{"formula": "K2NbCl2Br4", "sg": "C2/m", "xc": "r2SCAN", "mean distance from K to its 11 nearest neighbours [Å]": 3.595}